First-principles data

Calculations on a Se-site vacancy in Ag$_{2}$Ga$_{2}$Se$_{3}$S (C2, No. 5) (Wyckoff position 4c at (0.24, 0.24, 0.27)) with DD-RSH-CAM yield a trap level E$_{t}$ − E$_{v}$ (2+/0) of 0.98 eV, a trap depth E$_{c}$ − E$_{t}$ (2+/0) of 1.12 eV, a trap level E$_{t}$ − E$_{v}$ (0/-) of 1.67 eV, a trap depth E$_{c}$ − E$_{t}$ (0/-) of 0.44 eV, a trap level E$_{t}$ − E$_{v}$ (-/2-) of 2.01 eV and a trap depth E$_{c}$ − E$_{t}$ (-/2-) of 0.09 eV. Calculations on antisite Se on the Mo sublattice in MoSeS (P$\bar{6}$m2, No. 187) (1a (0, 0, 0)) with DD-RSH-CAM (remark: further charges may be stable) yield a trap level E$_{t}$ − E$_{v}$ (0/-) of 0.67 eV and a trap depth E$_{c}$ − E$_{t}$ (0/-) of 0.34 eV. Calculations on substitutional P on the Si site in Ag$_{2}$ZnSiSe$_{4}$ (I$\bar{4}$, No. 82) with r2SCAN with HSE06 band edges yield a trap level E$_{t}$ − E$_{v}$ (+/0) of 1.42 eV, a trap depth E$_{c}$ − E$_{t}$ (+/0) of 0.56 eV, a trap level E$_{t}$ − E$_{v}$ (0/-) of 1.66 eV and a trap depth E$_{c}$ − E$_{t}$ (0/-) of 0.31 eV. With hybrid DFT (HSE06), we obtain for substitutional O on the Sb site in CdAlSbTe (R3m, No. 160) a trap level E$_{t}$ − E$_{v}$ (+/-) of 0.86 eV and a trap depth E$_{c}$ − E$_{t}$ (+/-) of 0.92 eV. With DFT (r2SCAN), we obtain for Se on Si's site next to Sn on Si's site in diamond cubic Si (Fd-3m) a trap level E$_{t}$ − E$_{v}$ (2+/+) of 0.29 eV and a trap level E$_{t}$ − E$_{v}$ (+/0) of 0.63 eV. With DFT (r2SCAN), we obtain for Ta on Hf's site next to Y on Hf's site in HfO2 (Pca21) (remark: some electrons of Ta_Hf–Y_Hf(-3) may be the host's own; some electrons of Ta_Hf–Y_Hf(-4) may be the host's own) a trap level E$_{t}$ − E$_{v}$ (3-/4-) of 4.69 eV. Calculations on a Gd_{Sr} center in SrHfSi3O9 (P-6c2, #188) with hybrid DFT (HSE06) (remark: 4f levels left out) yield a trap level E$_{t}$ − E$_{v}$ (+/0) of 5.44 eV and a trap depth E$_{c}$ − E$_{t}$ (+/0) of 1.10 eV. With r2SCAN+rVV10 with HSE06 band edges, we obtain for an In-site vacancy in Sc$_{3}$In$_{3}$ZrSe$_{8}$ (R$\bar{3}$m, No. 166) (remark: Its formation energy is below zero at every Fermi level, so either the crystal takes up this defect in bulk, or a competing phase that would limit it isn't listed) a trap level E$_{t}$ − E$_{v}$ (0/-) of 0.00 eV and a trap depth E$_{c}$ − E$_{t}$ (0/-) of 0.29 eV. Calculations on the Se self-interstitial in Sb$_{8}$Se$_{3}$S$_{9}$ (P$\bar{1}$, No. 2) with hybrid DFT (HSE06) (remark: further charges may be stable) yield a trap level E$_{t}$ − E$_{v}$ (4+/2+) of 0.38 eV and a trap depth E$_{c}$ − E$_{t}$ (4+/2+) of 1.30 eV. Calculations on B vacancy in B (Pnnm) (site 4g at 0.33 0.98 0) with hybrid DFT (HSE06) yield a trap level E$_{t}$ − E$_{v}$ (+/0) of 1.07 eV, a trap depth E$_{c}$ − E$_{t}$ (+/0) of 1.14 eV, a trap level E$_{t}$ − E$_{v}$ (0/-) of 1.81 eV and a trap depth E$_{c}$ − E$_{t}$ (0/-) of 0.40 eV. Calculations on substitutional Co on the Cu site in AgCuAl$_{2}$Se$_{4}$ (I$\bar{4}$2m, No. 121) with r2SCAN with HSE06 band edges (remark: further charges may be stable) yield a trap level E$_{t}$ − E$_{v}$ (+/0) of 0.96 eV and a trap depth E$_{c}$ − E$_{t}$ (+/0) of 0.78 eV. With r2SCAN+rVV10 with HSE06 band edges, we obtain for substitutional N on the Se site in Ag$_{3}$SbSe$_{2}$S$_{2}$ (C2, No. 5) a trap level E$_{t}$ − E$_{v}$ (0/-) of 0.57 eV and a trap depth E$_{c}$ − E$_{t}$ (0/-) of 0.51 eV.